According to HSE06 hybrid DFT, ordered Cs0.5K0.5InO (space group Cm) has a lowest optical phonon at the zone centre (negative if imaginary) of 49.97 cm⁻¹. According to r²SCAN+rVV10, the strontium silver antimonide Sr2AgSb (space group Fm-3m) has a volume of 31 Å³/atom. According to r²SCAN+rVV10, amorphous (Ta2O5)0.75(Al2O3)0.25 (remark: a learned potential made the glass; this method failed its lab check; its conductivities tend to be low) has a Allen-Feldman thermal conductivity at 300 K of 0.681 W/(m K) and a thermal diffusivity at 300 K of 0.310 mm²/s. According to r²SCAN+U shifted to the HSE06 gap, mullite-type PrMn2O5 has a refractive index at 589 nm (along a) of 2.23, a refractive index at 589 nm (along b) of 2.40 and a refractive index at 589 nm (along c) of 2.41. According to r2SCAN meta-GGA, Au2AlSn (space group R-3m) has a states at the Fermi level per eV per atom of its element (Au 5d) of 0.071, a states at the Fermi level per eV per atom of its element (Al 3p) of 0.30, a states at the Fermi level per eV per atom of its element (Sn 5s) of 0.069 and a states at the Fermi level per eV per atom of its element (Sn 5p) of 0.47. According to DFT (PBEsol), a Sb dopant on a P site (site 3 of 3) in calcium silver copper phosphide Ca2AgCu3P4 (space group P-4m2) (12.5% Sb doping) has a reflectance at 589 nm of 42.00 %, a refractive index at 589 nm of 3.166, a refractive index at 193 nm of 1.547 and an extinction coefficient at 193 nm of 1.881. At the HSE06 hybrid DFT level, γ-Ca2GeO4 shows a calculated least direct gap of 5.57 eV. At the r2SCAN meta-GGA level, intermetallic WNi4Cu (space group C2/m) shows a states at Fermi level with spin-orbit coupling of 0.87 per eV per atom and a cohesive energy with spin-orbit coupling of 4.92 eV/atom.